DFT results

FeRhCu4 (Amm2) | MACE-MPA-0 (machine-learned potential) | unit cell volume 150.6 Å³ | number of atoms in the cell 12
V2Mn3CoSn2 (R3m) | r2SCAN meta-GGA | volume of the unit cell (hexagonal axes) 315.3 Å³ | number of atoms in the cell 24
CuTiO3 (P-1) | r²SCAN+U | volume of the conventional unit cell (Z = 2) 105.1 Å³
GdSeF (P4/nmm) | HSE06 hybrid DFT | unit cell volume 110.1 Å³ | number of formula units Z 2 | volume per atom 18.35 Å³
Nb2In7C (P-3m1) | r2SCAN meta-GGA | conventional cell volume (Z = 1) 217.9 Å³
CdHgSe2 (P3m1) | DFT (PBE) | volume of the unit cell 120.9 Å³ | number of formula units Z 1
AlYZn2 (Fm-3m) | HSE06 hybrid DFT | cell volume (Z = 4) 294.9 Å³
Li2ZnSnSe4 (Pc) | rev-vdW-DF2 | volume of the conventional unit cell 398.7 Å³ | number of formula units Z 2
PbBr2 (P42/mnm) | PET-MAD-S 1.6 (machine-learned potential) | unit cell volume 231.8 Å³ | number of atoms in the cell 6 | volume per atom 38.64 Å³
ordered Cs0.5Na0.5AgTe (P-3m1) | MS-PBEl | unit cell volume 195.7 Å³ | number of atoms in the cell 6 | volume per atom 32.61 Å³
HfTaAg (P4/nmm) | r2SCAN meta-GGA | cell volume V 112.9 Å³ | number of atoms in the cell 6
Hg4Te3Se (P-43m) | DFT (PBE) (remark: doubtful) | volume of the unit cell 282.6 Å³ | number of formula units Z 1 | volume per atom 35.32 Å³
In5AsP4 (P21) | r²SCAN+rVV10 | unit-cell volume 519.6 Å³ | number of atoms in the cell 20
layered LiCoO2 | r2SCAN meta-GGA | cell volume V (hexagonal axes) 95.40 Å³ | number of formula units Z 3
ZnPdF6 (P21/c) | r²SCAN+rVV10 | unit cell volume (16 atoms) 200.3 Å³ | volume per atom 12.52 Å³
Ga2NSb (Cm) | HSE06 hybrid DFT | volume of the conventional unit cell (Z = 4) 313.3 Å³
KSbS3 (Pc) | r²SCAN+rVV10 | unit cell volume 285.7 Å³ | number of atoms in the cell 10
Y6GaTe5 (C2/m) | PET-OMat-S (machine-learned potential) | cell volume V (Z = 2) 699.5 Å³ | volume per atom 29.15 Å³
ZrTaGe2 (Pmmm) | DFT (PBE) | volume of the conventional unit cell 72.55 Å³ | number of atoms in the cell 4
HgAsP (Cm) | r²SCAN+D3(BJ) | volume of the unit cell 148.3 Å³ | number of formula units Z 2 | volume per atom 24.72 Å³
InGaO3 (Cm) | PET-OMAD-S (machine-learned potential) | unit cell volume 239.8 Å³ | number of atoms in the cell 20
CuCdGaS3 (Cm) | DFT (PBEsol) | cell volume V (12 atoms) 242.8 Å³
MgHg2Te3 (Imm2) | PBEsol+D3(BJ) | volume of the conventional unit cell 399.9 Å³ | number of formula units Z 2
HgPH3 (P21/m) | r²SCAN+rVV10 | cell volume (10 atoms) 173.5 Å³
CaCd4 (Immm) | r2SCAN meta-GGA | unit cell volume (Z = 2) 241.1 Å³
wurtzite CdS | PBE+D3(BJ) | unit cell volume (Z = 2) 100.8 Å³
SrPd2AsSb (I4mm) | MACE-MPA-0 (machine-learned potential) | volume of the unit cell 222.7 Å³ | number of atoms in the cell 10
TaW3 (P2/m) | EAM (force field) | unit cell volume (Z = 1) 65.17 Å³
In2HfBr2I4 (C2/m) | MACE-MPA-0 (machine-learned potential) | unit-cell volume (18 atoms) 739.3 Å³ | volume per atom 41.07 Å³
δ-AuSn | DFT (PBEsol) | cell volume V (Z = 2) 90.17 Å³ | volume per atom 22.54 Å³
IrRh2Al4 (Cmmm) | DFT (PBEsol) | unit cell volume 204.9 Å³ | number of atoms in the cell 14
Sn2FeTe2F2 (P-4m2) | HSE06 hybrid DFT (remark: doubtful: the cell isn't fully relaxed) | unit-cell volume 163.3 Å³ | number of formula units Z 1 | volume per atom 23.32 Å³